DFT results

formula; space group; method; adsorption energy of intact H₂O (r²SCAN) [eV]
(0001) Ni₃Cu₂ surface; R-3m, No. 166; r2SCAN; -0.26